{"compound": "Al3Ir", "space_group": "P6_3/mmc", "system": "at 600 K", "method": "r2SCAN", "remark": "metallic, and in good metals electrons carry most of the heat; by r2SCAN, their part is 28 W/(m K) at 300 K; the lattice part leaves out scattering by electrons, so may be too high", "lattice thermal conductivity [W/(m K)]": 2.6, "isotopically pure lattice thermal conductivity [W/(m K)]": 2.6, "lattice thermal conductivity in 100 nm grains [W/(m K)]": 2.3, "lattice thermal diffusivity [mm²/s]": 1.0, "isochoric heat capacity [MJ/(m³ K)]": 2.62, "heat capacity weighted anharmonic linewidth percent of frequency": 5.9}
{"compound": "GaCuBrCl3", "space_group": "P1", "system": "at 300 K", "method": "r²SCAN+rVV10", "lattice thermal conductivity [W/(m K)]": 0.80, "isotopically pure lattice thermal conductivity [W/(m K)]": 0.80, "lattice thermal conductivity in 100 nm grains [W/(m K)]": 0.65, "lattice thermal diffusivity [mm²/s]": 0.51, "isochoric heat capacity [MJ/(m³ K)]": 1.57, "heat capacity weighted anharmonic linewidth percent of frequency": 7.4}
{"compound": "RhHoSr3O6", "space_group": "R-3c", "system": "at 300 K", "method": "r2SCAN", "lattice thermal conductivity (a) [W/(m K)]": 4.3, "lattice thermal conductivity (b) [W/(m K)]": 4.3, "lattice thermal conductivity (c) [W/(m K)]": 7.7}
{"compound": "ScP2S6", "space_group": "R3", "system": "at 300 K", "method": "r²SCAN+rVV10", "remark": "metallic, and in good metals electrons carry most of the heat; the lattice part leaves out scattering by electrons, so may be too high", "lattice thermal conductivity (a) [W/(m K)]": 3.9, "lattice thermal conductivity (b) [W/(m K)]": 3.9, "lattice thermal conductivity (c) [W/(m K)]": 1.3}
{"compound": "CoSF", "space_group": "P2/m", "system": "at 600 K", "method": "r2SCAN", "lattice thermal conductivity (a) [W/(m K)]": 3.6, "lattice thermal conductivity (b) [W/(m K)]": 6.1, "lattice thermal conductivity (c) [W/(m K)]": 2.2}
{"compound": "alpha-MoNiO4", "system": "at 600 K", "method": "r²SCAN+U", "lattice thermal conductivity [W/(m K)]": 2.7, "isotopically pure lattice thermal conductivity [W/(m K)]": 2.7, "lattice thermal conductivity in 100 nm grains [W/(m K)]": 2.2, "lattice thermal diffusivity [mm²/s]": 0.88, "isochoric heat capacity [MJ/(m³ K)]": 3.06, "heat capacity weighted anharmonic linewidth percent of frequency": 4.6}